* BaGe$_{2}$Mg$_{5}$ [Immm]: r²SCAN average interband dielectric loss factor ε″ over the 800–2500 nm band 25
* Al$_{2}$Ge$_{2}$Sr [P-3m1]: r²SCAN mean linear expansion coefficient α at 100 K 7.4 ×10⁻⁶ K⁻¹, mean linear expansion coefficient α at 200 K 10.8 ×10⁻⁶ K⁻¹, mean linear expansion coefficient α at 300 K 11.8 ×10⁻⁶ K⁻¹, mean linear expansion coefficient α at 400 K 12.2 ×10⁻⁶ K⁻¹, mean linear expansion coefficient α at 500 K 12.4 ×10⁻⁶ K⁻¹, mean linear expansion coefficient α at 700 K 12.6 ×10⁻⁶ K⁻¹
* Au$_{2}$LaMgZn [I-4m2]: r²SCAN absolute value of eQV_zz/h at the magnesium nucleus 4.59 MHz, maximum magnesium nuclear quadrupole resonance (NQR) frequency 1.38 MHz, zinc electric field gradient (V$_{zz}$) -2.73 ×10²¹ V/m², EFG asymmetry parameter η at the Zn site 0.00, absolute value of eQV_zz/h at the zinc nucleus 8.05 MHz, maximum zinc nuclear quadrupole resonance (NQR) frequency 2.42 MHz
* CdMg$_{2}$Te$_{3}$ [Cc]: r²SCAN (remark: signs depend on the cell's orientation) second-harmonic generation coefficient d33 -25.6 pm/V, second-harmonic generation coefficient d12 -17.4 pm/V, second-harmonic generation coefficient d11 17.1 pm/V, second-harmonic generation coefficient d32 12.3 pm/V, second-harmonic generation coefficient d31 12.0 pm/V, second-harmonic generation coefficient d13 0.14 pm/V
* HgCd2Se2S [Cmc21]: HSE06+SOC ratio of electrical conductivity to relaxation time at 600 K without doping 7.7e-05 ×10¹⁸ per Ω m s, ratio of electrical conductivity to relaxation time at 900 K without doping 0.0053 ×10¹⁸ per Ω m s
* CeCu₂Ge₂ [No. 139]: r²SCAN Im ε$_{inter}$ at ħω = 3 eV 13, Im ε$_{inter}$ at ħω = 5 eV 10
* F$_{12}$PdSb$_{2}$ [P-1]: r2SCAN+SOC (remark: The undoped crystal's own electrons and holes change the coefficient by 10 μV/K or more up to 10¹⁹ per cm³ at 600 K and up to 10²⁰ at 900 K, and the second set's often at heavier doping and lower temperature too. Those values, of which some even have their sign reversed, hang on the gap, and on giving electrons and holes the same relaxation time. r2SCAN usually makes a gap too narrow. HSE06 gives these bands a gap of 2.87 eV; The holes are so heavy that they may hop rather than move in bands, which the calculation assumes) S (undoped, 600 K) -527 μV K⁻¹, S (undoped, 900 K) -392 μV K⁻¹
* Cu$_{3}$Ho$_{3}$Sb$_{4}$ [I-43d], at 600 kelvin: r²SCAN phonon frequency below which 50% of the heat is carried for a grain size of 100 nm 41 1/cm, phonon frequency below which 90% of the heat is carried for a grain size of 100 nm 115 1/cm